Simulation summary

Calculations on KCdBO3 in P63/mmc with r2SCAN yield a formation energy of -2.0 eV per atom.
With r2SCAN, we obtain for the Na interstitial at the interface between Si0.5Ge0.5 and the Si(110) substrate (0.6×10¹⁴ atoms/cm²) (remark: the alloy is an ordered stand-in) an interfacial segregation energy (Si bulk reference) of -0.31 eV and an energy to transfer the dopant from the Si0.5Ge0.5 interior to the interface of 0.02 eV.